Simulation summary

Crystal	Functional	Free energy of segregation to grain boundaries [eV]	Segregation energy at the deepest site [eV]	Volume added per dissolved atom [Å³]
Sn dissolved in Ta at 400 K	DFT-r2SCAN	-0.425	-0.358	2.834
H dissolved in Mo at 600 K	DFT-r2SCAN	-0.767	-0.940	3.038
Ge in Ag at 850 K	DFT-r2SCAN	-0.226	-0.431	0.09
P dissolved in Ag at 550 K	DFT-r2SCAN	-0.432	-0.754	-1.356
Ru in Ag at 650 K	DFT-r2SCAN	-0.053	-0.045	-2.79
V dissolved in Rh at 800 K	DFT-r2SCAN	-0.220	-0.268	-0.962